Q: What does r²SCAN give for monoclinic Ta<sub>3</sub>Be<sub>2</sub>B<sub>4</sub> (C2/m)?
A: The DOS at E<sub>F</sub> with SOC is 0.17 per eV per atom and the cohesive energy with SOC is 6.83 eV/atom.

Task: estimate the r²SCAN result for orthorhombic CaAuZn<sub>3</sub> (Cmcm).
Answer: DOS at E<sub>F</sub> with SOC 0.42 per eV per atom

Q: What does r²SCAN give for tetragonal Ca<sub>2</sub>CuAu<sub>3</sub>Ga<sub>4</sub> (P-4m2)?
A: The DOS at E<sub>F</sub> with SOC is 0.40 per eV per atom.

Task: estimate the r²SCAN result for tetragonal Ti<sub>2</sub>Sb (I4/mmm).
Answer: DOS at E<sub>F</sub> with SOC 0.64 per eV per atom

Task: estimate the r²SCAN result for monoclinic Na<sub>2</sub>U<sub>2</sub>VS<sub>6</sub> (C2/m).
Answer: DOS at E<sub>F</sub> with SOC 0.21 per eV per atom

Q: What does r²SCAN give for PuPdGa (P63/mmc)?
A: The DOS at E<sub>F</sub> with SOC is 0.71 per eV per atom.

Task: estimate the r²SCAN+rVV10 result for Rb3CePu3S8 (R-3m).
Answer: DOS at E<sub>F</sub> with SOC 0.92 per eV per atom

Q: What does r²SCAN give for cubic CrPt<sub>6</sub>Cu (Fm-3m)?
A: The DOS at E<sub>F</sub> with SOC is 1.06 per eV per atom and the cohesive energy with SOC is 4.99 eV/atom.

Q: What does r²SCAN give for orthorhombic Ba<sub>6</sub>Au<sub>5</sub>Ge (Cmmm)?
A: The DOS at E<sub>F</sub> with SOC is 0.73 per eV per atom.

Task: estimate the r²SCAN result for monoclinic SrGaSn<sub>2</sub> (C2/c).
Answer: DOS at E<sub>F</sub> with SOC 0.43 per eV per atom

Q: What does r²SCAN give for orthorhombic HfIr (Cmcm)?
A: The DOS at E<sub>F</sub> with SOC is 0.32 per eV per atom and the cohesive energy with SOC is 7.26 eV/atom.

Task: estimate the r²SCAN result for trigonal Ta<sub>3</sub>Mn<sub>8</sub>Ga (P3m1).
Answer: DOS at E<sub>F</sub> with SOC 0.59 per eV per atom

Q: What does r²SCAN give for cubic HfFeCo<sub>4</sub> (F-43m)?
A: The DOS at E<sub>F</sub> with SOC is 0.69 per eV per atom and the cohesive energy with SOC is 5.03 eV/atom.

Q: What does r²SCAN give for GdNpRu2 (P4/mmm)?
A: The DOS at E<sub>F</sub> with SOC is 0.82 per eV per atom.

Task: estimate the r²SCAN result for rhombohedral Li<sub>8</sub>Hg<sub>2</sub>In (R-3m).
Answer: DOS at E<sub>F</sub> with SOC 0.33 per eV per atom

Task: estimate the r²SCAN result for tetragonal SrPt<sub>2</sub>AlGe (P4/nmm).
Answer: DOS at E<sub>F</sub> with SOC 0.56 per eV per atom

Q: What does r²SCAN+rVV10 give for Sr2ZnBi5 (I4mm)?
A: The DOS at E<sub>F</sub> with SOC is 0.57 per eV per atom.

Task: estimate the r²SCAN result for monoclinic La<sub>8</sub>IrPd<sub>2</sub> (C2/m).
Answer: DOS at E<sub>F</sub> with SOC 0.92 per eV per atom

Q: What does r²SCAN give for monoclinic PuMoN<sub>3</sub> (P2<sub>1</sub>/m)?
A: The DOS at E<sub>F</sub> with SOC is 0.17 per eV per atom.

Task: estimate the r²SCAN result for Mg5Sn2 (Ibam).
Answer: DOS at E<sub>F</sub> with SOC 0.36 per eV per atom

Task: estimate the r²SCAN+rVV10 result for monoclinic Tl<sub>2</sub>PuSnTe<sub>4</sub> (P2/m).
Answer: DOS at E<sub>F</sub> with SOC 0.56 per eV per atom

Task: estimate the r²SCAN result for MgPd6Pt (Fm-3m).
Answer: DOS at E<sub>F</sub> with SOC 1.26 per eV per atom

Q: What does r²SCAN give for orthorhombic SrAgSn (Imm2)?
A: The DOS at E<sub>F</sub> with SOC is 0.33 per eV per atom.

Task: estimate the r²SCAN result for orthorhombic Hf<sub>3</sub>GaC (Cmcm).
Answer: DOS at E<sub>F</sub> with SOC 0.47 per eV per atom